First-principles data

[r2SCAN meta-GGA] RhAuIn4 (P4/mmm), (001) surface, ending in half a plane of Au over 2 In: perpendicular relaxation of the outermost gold atoms away from the slab's central plane = -0.36 Å
[r2SCAN+rVV10] BaCdSbF(100) (P4/nmm), top layer BaCdSbF, then BaCdSbF: perpendicular relaxation of the outermost barium atoms away from the slab's central plane = -0.20 Å, perpendicular relaxation of the outermost cadmium atoms away from the slab's central plane = -0.15 Å, perpendicular relaxation of the outermost antimony atoms away from the slab's central plane = 0.20 Å, perpendicular relaxation of the outermost fluorine atoms away from the slab's central plane = -0.19 Å
[r2SCAN meta-GGA] Sc₂Co(101) (I4/mcm), top layer Sc, then Co: perpendicular relaxation of the outermost scandium atoms away from the slab's central plane = -0.02 Å
[r2SCAN meta-GGA] CaAg4Sb2 (R-3m), (10-14) surface, ending in Ag over Ag and Sb: perpendicular relaxation of the outermost silver atoms away from the slab's central plane = -0.42 Å
[r2SCAN meta-GGA] Ba₃ZnAl₄(001) (Pmmn), top layer Ba, then ZnAl₂: perpendicular relaxation of the outermost barium atoms away from the slab's central plane = 0.02 Å
[r2SCAN meta-GGA] Sc₃Sb₂Se(011) (Immm), top layer a half-occupied layer of Se, then Sc: perpendicular relaxation of the outermost selenium atoms away from the slab's central plane = -0.09 Å
[r2SCAN meta-GGA] LaRh2Si2 (I4/mmm), (103) surface, ending in Rh over Si: perpendicular relaxation of the outermost rhodium atoms away from the slab's central plane = -0.35 Å
[r2SCAN+rVV10] sulvanite Cu₃NbTe₄(110) (P4̄3m), top layer a half-occupied layer of Cu₂Te₂, then CuNbTe₂: perpendicular relaxation of the outermost copper atoms away from the slab's central plane = -0.37 Å, perpendicular relaxation of the outermost tellurium atoms away from the slab's central plane = 0.03 Å
[r2SCAN+rVV10] MgSnSb2 (I-42d), (001) surface, ending in half a plane of Sb over MgSn: perpendicular relaxation of the outermost antimony atoms away from the slab's central plane = 0.15 Å
[r2SCAN+U] Ba₂La₂CoTe₂O₁₂(011̄5) (R3̄), top layer LaO₂, then Ba: perpendicular relaxation of the outermost oxygen atoms away from the slab's central plane = 0.02 Å, perpendicular relaxation of the outermost lanthanum atoms away from the slab's central plane = -0.20 Å
[r2SCAN meta-GGA] strontium dialuminate(210) (Pmn2₁), top layer O, then Al: perpendicular relaxation of the outermost oxygen atoms away from the slab's central plane = 0.22 Å
[r2SCAN meta-GGA] NdAuSb(101̄0) (P6₃/mmc), top layer AuSb, then 2 Nd: perpendicular relaxation of the outermost antimony atoms away from the slab's central plane = -0.13 Å